According to r2SCAN+rVV10, amorphous Zr48Al31Hf21 oxide (remark: a learned potential made the glass) has an electronic dielectric constant of 4.08 and a static dielectric constant of 18.1.